Computed values

cubic SiCl₄ in I4̄3m, external pressure of 0.5 GPa by DD-r²SCANH (remark: doubtful: the result may owe much to the strain of another method's geometry) → reflectance at 589 nm 4.240 %, refractive index at 589 nm 1.519, refractive index at 193 nm 1.610